Computed values

HSE12s gives Co<sub>3</sub>Si in Pm-3m, #221 a unit-cell volume of 47.32 Å³, a number of formula units Z of 1 and a volume per atom of 11.83 Å³.
r2SCAN+rVV10 gives CsRbTiS<sub>3</sub> in C2/m, #12 a unit-cell volume of 777.6 Å³, a number of formula units Z of 4 and a volume per atom of 32.40 Å³.
r2SCAN gives YIrF<sub>6</sub> in R-3, #148 a unit-cell volume (hexagonal axes, Z = 3) of 358.1 Å³ and a volume per atom of 14.92 Å³.
r2SCAN gives Hf<sub>3</sub>O<sub>5</sub>F<sub>2</sub> in P-1, #2 a volume of the conventional unit cell (Z = 2) of 233.0 Å³ and a volume per atom of 11.65 Å³.
SevenNet-0 (machine-learned potential) gives In<sub>2</sub>AlGaO<sub>6</sub> in R3, #146 a unit cell volume (hexagonal axes) of 331.9 Å³ and a number of atoms in the cell of 30.
rVV10 gives ordered Si<sub>0.5</sub>Sn<sub>0.5</sub> in P4<sub>1</sub>22, #91 a unit cell volume of 224.9 Å³, a number of atoms in the cell of 8 and a volume per atom of 28.11 Å³.
LDA predicts that Tl<sub>3</sub>GaS<sub>4</sub> in I422, #97 has a unit cell volume (16 atoms) of 364.8 Å³.
HSE06 predicts that Ag2CdGeTeS3 in P1 has a unit cell volume (8 atoms) of 203.0 Å³ and a volume per atom of 25.38 Å³.
r2SCAN predicts that WB<sub>3</sub> in C2/m, #12 has a unit cell volume of 145.4 Å³, a number of atoms in the cell of 16 and a volume per atom of 9.090 Å³.
HSE06+D3 predicts that HgPo in Fm-3m, #225 has a unit cell volume (Z = 4) of 227.5 Å³.
r2SCAN+rVV10 predicts that P<sub>4</sub>O<sub>7</sub>S in P2<sub>1</sub>/m, #11 has a volume of the unit cell (24 atoms) of 327.4 Å³ and a volume per atom of 13.64 Å³.
PBE gives MnAu<sub>4</sub> in I4/m, #87 a cell volume V (10 atoms) of 172.8 Å³ and a volume per atom of 17.28 Å³.